Calculated properties

* CsAgMn2I8 in R-3, rhombohedral: r2SCAN+U+rVV10 absolute local spin moment on Ag including SOC 0.16 μ_B, absolute local spin moment on Mn including SOC 4.39 μ_B, net spin moment μ_S from a spin-orbit calculation 8.20 μB per formula unit
* KHg2NbMo2Te3Se3 in Cm, monoclinic: r2SCAN+rVV10 mass density 7.40 g/cc, cohesive energy of the solid 3.65 eV/atom
* Sc4O5 in I4/m, (110) surface, ending in Sc over O and Sc: r²SCAN work function 2.98 eV
* LuSn2 in Cmcm, orthorhombic: r²SCAN real part of the dielectric function at 633 nm -4.6, imaginary permittivity ε″ at 633 nm 21
* TlI-type SnS: HSE06 with spin–orbit coupling undoped electrical conductivity over relaxation time at 300 K 4e-05 ×10¹⁸ per Ω m s, undoped electrical conductivity over relaxation time at 600 K 0.022 ×10¹⁸ per Ω m s, undoped electrical conductivity over relaxation time at 900 K 0.24 ×10¹⁸ per Ω m s
* K2Ni(CO3)2·4H2O in P2_1/c, monoclinic: r2SCAN+U+rVV10 max. phonon frequency 3458 cm-1, highest LO phonon frequency at Γ 3458 cm-1, ⟨ω_ph⟩ 898 cm-1, Debye temperature from the first moment of the phonon density of states 1723 K, widest gap in the phonon density of states 1132 cm-1, ZPE 167.1 meV atom⁻¹
* Cs2In2Br5 in Ima2, orthorhombic: r2SCAN+rVV10 electric field gradient V_zz at Cs -2.61 ×10²¹ V/m², η_Q(Cs) 0.80, Cs NQCC (absolute value) 0.216 MHz, highest-frequency Cs NQR line 0.043 MHz
* Cd4Te3Se in Pmm2, orthorhombic, selenium-site fluorine (FSe): r2SCAN+rVV10 with HSE06 band edges FWHM at 300 K of the luminescence from hole capture by a centre of charge -1 0.33 eV
* antifluorite Be2C, beryllium-site vanadium: r2SCAN with HSE06 band edges 0–0 transition energy for electron capture starting from charge state +2 1.34 eV, reorganisation energy λ for electron capture by a centre of charge +2 0.47 eV, mean phonon energy of the q → q − 1 electron-capture transition with q = +2 106 meV, Huang–Rhys factor (lower bound) for electron capture in the +2 charge state 4.4, classical energy barrier to non-radiative electron capture by the defect in charge state +2 0.41 eV, vertical emission energy for radiative electron capture by the +2 state 0.87 eV
* film of TaS2(0001) (P6_3/mmc) on Sr3SiO5(101) (P4/ncc): r2SCAN+rVV10 with HSE06 band edges (remark: this method failed a lab check: a barrier's change between two metals on one substrate) n-type SBH 3.92 eV, p-type SBH 1.70 eV
* Ba5Sr in Cmmm, orthorhombic: r²SCAN Ba 5d PDOS at E_F (states/eV/Ba atom) 0.68, Sr 4d PDOS at E_F (states/eV/Sr atom) 0.45
* Sr2CoWO6 in P-1, triclinic: r2SCAN+U and HSE06 ε_∞ 4.37, ε_0 − ε_∞ 17.4, optical index n 2.09, refractive index anisotropy (Δn) 0.009, electronic zero-frequency reflectivity R(0) 0.124, high-frequency polarizability α_∞ 15.8 Å³ per formula unit
* HgS in Pm-3n, cubic: r2SCAN+rVV10 mean Bader effective charge Q_B of Hg 0.60 e, mean Bader effective charge Q_B of S -0.60 e
* PtI3 in P321, trigonal: LAK average DOS within approximately ±0.4 eV of the Fermi level 0.586 states/eV per atom
* LaHgHfAs3 in P2_1/m, monoclinic: r²SCAN average DOS within approximately ±0.4 eV of the Fermi level 0.223 states/eV per atom, largest normal-mode wavenumber at the simulation cell's Brillouin-zone center 220.9 cm-1
* TbNiB4 in I4/mmm, tetragonal: r²SCAN K_0 198 GPa
* Sc5SbTe4 in Immm, 121Sb Mössbauer spectrum: r2SCAN+rVV10 δ_IS (Sb, rel. to InSb) 1.66 mm/s, Sb quadrupole coupling constant -1.13 mm/s, electric field gradient V_zz at Sb 2.57 ×10²¹ V/m², η_Q(Sb) 0.33
* MnPt3O6 in Cmmm, orthorhombic: r2SCAN+U ∂E_g/∂p 12.8 meV/GPa, calculated band gap volume deformation potential -2.77 eV, calculated volume deformation potential of the minimum direct band gap -2.77 eV, fractional change in magnetic moment per fractional change in volume 0.09, bulk modulus under hydrostatic loading 216 GPa
* Ta3Co in Pm-3n: r²SCAN number of electrons in occupied 5d states per Ta atom 4.1, normalized first moment of the occupied Ta 5d projected density of states about E_F -2.38 eV, number of electrons in occupied 3d states per Co atom 7.7, normalized first moment of the occupied Co 3d projected density of states about E_F -2.10 eV
* Ti4Co3Rh in R-3m, rhombohedral: r²SCAN number of electrons in occupied 3d states per Ti atom 2.9, normalized first moment of the occupied Ti 3d projected density of states about E_F -2.40 eV, number of electrons in occupied 3d states per Co atom 7.8, normalized first moment of the occupied Co 3d projected density of states about E_F -2.66 eV, number of electrons in occupied 4d states per Rh atom 8.3, normalized first moment of the occupied Rh 4d projected density of states about E_F -3.79 eV
* KCu6Cl12 in R-3: r²SCAN total magnon bandwidth W_mag 94 meV
* Y3AgSnS7 in P6_3, hexagonal: r2SCAN shifted to the HSE06 gap calculated excess of the optical onset over the energy gap 0.25 eV, direct absorption onset at α = 10 μm⁻¹ 3.60 eV, α_dir(589 nm) 0.00 per μm, η_max of an ideal 0.5 μm thick solar cell (direct transitions only) 7.5 %
* Pd2Pt3Cu4 in C2/m, monoclinic: r²SCAN electronic DOS at the Fermi energy 0.71 per eV per atom
* TcRu in P-6m2: r²SCAN Tc 4d PDOS at E_F (states/eV/Tc atom) 0.84, Ru 4d PDOS at E_F (states/eV/Ru atom) 0.65
* Hf2FePdSb2 in I-42d, tetragonal: r²SCAN ε_∞ 17.6, ε_0 − ε_∞ 8.86, optical index n 4.19, refractive index anisotropy (Δn) 0.005, electronic zero-frequency reflectivity R(0) 0.378, high-frequency polarizability α_∞ 23.9 Å³ per formula unit
* Tl3AsO4 in P63, (10-10) surface, ending in Tl over O and Tl: r²SCAN change in distance of the outermost Tl atoms from the slab midplane on relaxation -0.16 Å
* Hf8CN4 in R-3m, rhombohedral: r²SCAN real part of the dielectric function at 633 nm 1.6, imaginary permittivity ε″ at 633 nm 20
* W3O6(P2O7) in P2_1/m, monoclinic: r2SCAN+U W 5d PDOS at E_F (states/eV/W atom) 0.090, P 3p PDOS at E_F (states/eV/P atom) 0.001, O 2p PDOS at E_F (states/eV/O atom) 0.007
* NaYMgWO6 in P2_1, monoclinic, at 600 kelvin: r²SCAN cubic anharmonic force as a percentage of the harmonic force at classical thermal displacements 21, four-phonon percentage of the total scattering rate of heat-carrying phonons 9, percent of lattice heat conduction due to interband phonon tunneling 28
* V10CuAg in C2/m, monoclinic: GGA-PBEsol formation energy 0.10 eV/atom
* HfNb4N5 in I4/m, tetragonal, (100) surface plane, 14.1-Å-thick slab: SevenNet-l3i5 (machine-learned potential) surface energy 1.37 J/m^2
* Sc3WN5 in P-1: r²SCAN mass density 5.93 g/cc, cohesive energy of the solid 6.44 eV/atom